Simulation summary

Compound & Space group & Method & Remark & Result \\
\hline
tetragonal ScTbCl$_{6}$ & P4$_{2}$nm, tetragonal & r2SCAN+rVV10 & - & unit cell volume 428.0 Å³; number of atoms in the cell 16 \\
tetragonal Zn$_{3}$Ni$_{4}$Fe & P4/mmm, tetragonal & r2SCAN meta-GGA & - & unit cell volume (Z = 1) 92.56 Å³ \\
monoclinic Cs$_{2}$Ge$_{2}$Cl$_{3}$Br$_{3}$ & Cm, monoclinic & MACE-MPA-0 (machine-learned potential) & - & unit cell volume 740.1 Å³; number of atoms in the cell 20; volume per atom 37.01 Å³ \\
tetragonal Li$_{2}$CsBN$_{2}$ & I4/mmm, tetragonal & GGA-PBEsol & - & unit cell volume (Z = 2) 159.8 Å³ \\
trigonal RuY$_{3}$Te$_{2}$ & P$\bar{3}$m1, trigonal & r2SCAN meta-GGA & - & unit cell volume 166.5 Å³; number of atoms in the cell 6 \\
rosiaite (lead metaantimonate) & - & GGA-PBEsol & - & unit cell volume (9 atoms) 132.2 Å³ \\
trigonal ordered Mg$_{0.5}$Zn$_{0.5}$Te & P3m1, trigonal & GGA-PBEsol & - & unit cell volume 122.4 Å³; number of atoms in the cell 4; volume per atom 30.61 Å³ \\
tetragonal Hf$_{2}$CN & I4$_{1}$/amd, tetragonal & r2SCAN meta-GGA & - & unit cell volume 192.8 Å³; number of atoms in the cell 16 \\
orthorhombic Mo$_{2}$WTi$_{3}$B$_{4}$ & Amm2, orthorhombic & r2SCAN meta-GGA & - & unit cell volume (Z = 2) 227.4 Å³ \\
cubic PbHf & Pm$\bar{3}$m, cubic & GGA-PBEsol & - & unit cell volume (Z = 1) 45.20 Å³ \\
tetragonal PdTi$_{4}$ & I4/mmm, tetragonal & EAM (force field) & doubtful: it relaxed to a cell whose proportions differ from the given one's by over 8% & unit cell volume 174.4 Å³; number of formula units Z 2; volume per atom 17.44 Å³ \\
hexagonal Pd$_{5}$Sr & P6/mmm, hexagonal & GGA-PBEsol & - & unit cell volume 108.7 Å³; number of atoms in the cell 6 \\
tetragonal Pd$_{4}$ZrSrSi$_{4}$ & P4mm, tetragonal & MACE-MPA-0 (machine-learned potential) & - & unit cell volume (Z = 1) 174.8 Å³; volume per atom 17.48 Å³ \\
rhombohedral AlGa$_{2}$LuO$_{6}$ & R3, rhombohedral & GGA-PBE & - & unit cell volume (hexagonal axes, 30 atoms) 316.1 Å³; volume per atom 10.54 Å³ \\
orthorhombic IrCr$_{2}$ & Cmcm, orthorhombic & GGA-PBEsol & - & unit cell volume 148.0 Å³; number of atoms in the cell 12 \\
TlBO2 & Cmc21 & r2SCAN+rVV10 & - & unit cell volume 237.1 Å³; number of atoms in the cell 16 \\